* CuFe$_{2}$P$_{2}$N$_{5}$ (Cmc2$_{1}$): r²SCAN+rVV10 magnetic moment 0.00 μB/formula unit
* Mn$_{3}$ClF$_{5}$ (Cmmm): r²SCAN+U total spin moment per formula unit 0.00 μB
* MnFe$_{2}$NbO$_{6}$ (P1): DFT (r2SCAN) total magnetic moment 4.0 μB per formula unit
* GeS$_{2}$ (F222): hybrid DFT (HSE06) M$_{tot}$ per f.u. 0.00 μ_B
* Cu$_{2}$Pd$_{3}$O$_{8}$ (P-1): r²SCAN+U net magnetic moment 0.00 μB/formula unit
* Ba$_{3}$CuVO$_{6}$ (C2/c): DFT (r2SCAN) (remark: another spin order may be lower) net moment per formula unit 2.00 μB
* TmCuZnAs2 (P3m1): DFT (r2SCAN) (remark: 4f moments left out) magnetic moment 0.00 μB per formula unit
* Rb$_{3}$Pb$_{2}$NiF$_{9}$ (P-3m1): r²SCAN+U net moment per formula unit 0.00 μB
* CaYIr$_{6}$B$_{4}$ (Pmmm): DFT (r2SCAN) total spin moment 0.17 μB per formula unit
* LiMn$_{6}$Ag$_{2}$F$_{18}$ (P321): DFT (r2SCAN) (remark: another spin order may be lower) net magnetic moment 27.0 μB/formula unit
* TcPd$_{9}$CAs (Pmmm): DFT (r2SCAN) net magnetic moment 0.00 μB per formula unit
* ZnCN$_{2}$ (I-42d): DFT (r2SCAN) total magnetic moment 0.00 μB per formula unit
* Ba6Y2Fe4O15 (C2): PBE+U total magnetic moment per formula unit 0.00 μB
* Si$_{2}$P$_{2}$Se (Imm2): r²SCANh magnetic moment 0.00 μB per formula unit
* monoclinic Sr$_{2}$MnMoO$_{6}$: r²SCAN+U+rVV10 total magnetic moment 0.00 μB/formula unit
* AgCuCdSiTe$_{4}$ (I-4): r²SCAN+rVV10 M$_{tot}$ per f.u. 0.00 μ_B
* KHf$_{2}$SbS$_{6}$ (P-31m): DFT (r2SCAN) net magnetic moment 0.00 μB/formula unit
* CoCu2Al2 (I4/mmm): AM05 (remark: other calculations of this phase find no net moment) total spin moment 1.48 μB/formula unit
* YCdIn$_{2}$ (P4/mmm): DFT (PBE) magnetic moment per formula unit 0.00 μB
* Cu$_{2}$Ta$_{2}$O$_{7}$ (C2/c): r²SCAN+U magnetic moment per formula unit 0.00 μB
* NbSe2Br2 (C2/m): r²SCAN+rVV10 magnetic moment 0.00 μB per formula unit
* Li2MgPdO3 (Pmmm): DFT (r2SCAN) M$_{tot}$ per f.u. 0.00 μ_B
* Y$_{6}$MgNi$_{2}$ (Immm): DFT (r2SCAN) total magnetic moment per formula unit 0.00 μB
* Li4Fe3V3W2O16 (P1): r²SCAN+U magnetic moment 1.00 μB/formula unit